[GW (G0W0 from r2SCAN)] Mg2RuH6 in Fm-3m: calculated E_gap = 4.8 eV